DFT results

Ag2ZrP2 (P-3m1) by HSE12s+SOC (remark: without LO-TO splitting) -> highest zone-center phonon frequency 296 cm-1
K3BrF2 (Immm) by r2SCAN+rVV10 shifted to the HSE06 gap -> onset of direct absorption at 1 per μm 6.18 eV, calculated onset above band gap 0.16 eV, onset of direct absorption at 10 per μm 7.03 eV, direct absorption at 589 nm 0.00 per μm, efficiency of an ideal solar cell 0.5 μm thick by direct absorption 0.0 %